HSEsol predicts that a (110) slab of Ti4AgZn (roughly 8 Å in thickness, outermost Ag sites occupied by Cu) (remark: doubtful: the cells may be in different spin or electronic states, so their differences needn't come from the stated change) has a work function Φ of 3.8 eV. r2SCAN meta-GGA predicts that a Heusler Ni2HfAl(111) slab (top layer a half-occupied layer of Al, then Ni) has a work function Φ of 4.7 eV. DFT (PBEsol) gives the (10-11) surface of Co2CuSn4 (R-3m) (3.5 Å film) a work function Φ of 4.3 eV. r2SCAN meta-GGA predicts that a Ti5Rh(101) slab (Cmcm) has a work function Φ of 4.0 eV. r2SCAN meta-GGA predicts that a MgScNiCu(110) slab (F-43m) (8.8 Å thick) has a work function Φ of 3.6 eV. r2SCAN meta-GGA predicts that a RhSn(110) slab (P2_13) (top layer Sn, then RhSn) has a work function Φ of 4.7 eV. r2SCAN meta-GGA predicts that a EuBi2S4(101) slab (Pnma) (top layer S, then Eu) has a work function Φ of 4.6 eV. r2SCAN meta-GGA predicts that a La3NiSi3(001) slab (Imm2) (top layer La, then Si and Ni) has a work function Φ of 2.5 eV.